First-principles data

When ordered Hf0.5Ti0.5N (space group #187) is calculated with PBE, the volume of the conventional unit cell (4 atoms) is 42.78 Å³.
When AgPS (space group #62) is calculated with PET-OMAD-S (machine-learned potential), the unit cell volume (12 atoms) is 240.8 Å³.
We ran r2SCAN+rVV10 on 2H-SnS2 and found that its cell volume V is 69.21 Å³ and its number of atoms in the cell is 3.
When BeCu2Cl4 (space group #121) is calculated with PBEsol+D3(BJ), the cell volume V (Z = 2) is 259.7 Å³.
When Rb2CaThO4 (space group #10) is calculated with r2SCAN+rVV10, the cell volume V (8 atoms) is 145.3 Å³.
When SrSi2 (space group P63/mmc) is calculated with r2SCAN+SOC, the volume of the conventional unit cell is 139.5 Å³ and the number of atoms in the cell is 6.
When Ba4SrFeSb2O12 (space group #166) is calculated with r2SCAN+U, the volume of the unit cell (hexagonal axes, 60 atoms) is 891.0 Å³ and the volume per atom is 14.85 Å³.
When CrNbO4 (space group #109) is calculated with PBE, the conventional cell volume (24 atoms) is 265.0 Å³.
We ran r2SCAN on NdZnAsO (space group #129) and found that its conventional cell volume (8 atoms) is 147.4 Å³.
When BaSr2AlO (space group #123) is calculated with PBEsol, the unit cell volume (Z = 1) is 140.5 Å³ and the volume per atom is 28.10 Å³.
When TiMoCo3Al3 (space group #166) is calculated with r2SCAN, the unit cell volume (hexagonal axes, 24 atoms) is 323.0 Å³.
We ran MACE-MPA-0 (machine-learned potential) on IrOTe (space group #156) and found that its unit-cell volume is 54.98 Å³ and its number of formula units Z is 1.
When CsHTeO3 (space group P1) is calculated with r2SCANh, the volume of the unit cell is 121.7 Å³ and the number of atoms in the cell is 6.
We ran Stillinger-Weber (force field) on Cd4SSeTe2 (space group #111) and found that its volume of the unit cell is 239.5 Å³, its number of formula units Z is 1 and its volume per atom is 29.93 Å³.
When MoWO6 (space group #85) is calculated with MACE-MPA-0 (machine-learned potential), the cell volume is 230.3 Å³, the number of formula units Z is 2 and the volume per atom is 14.39 Å³.
We ran PBEsol on CuAgZnSiSe4 (space group #82) and found that its unit cell volume is 353.6 Å³ and its number of formula units Z is 2.